{"compound": "Na3InBi2", "space_group": "P2_1/c", "method": "r2SCAN+rVV10", "electrons per atom (filled shells, In 5s)": 1.2, "band centre from the Fermi level (filled shells, In 5s) [eV]": -5.65, "electrons per atom (filled shells, In 5p)": 2.0, "electrons per atom (filled shells, Bi 6s)": 1.7, "band centre from the Fermi level (filled shells, Bi 6s) [eV]": -10.60, "electrons per atom (filled shells, Bi 6p)": 4.1}
{"compound": "NaLi2In3Se3S3", "space_group": "I212121", "method": "r2SCAN+rVV10", "shear modulus [GPa]": 13, "Young's modulus [GPa]": 34}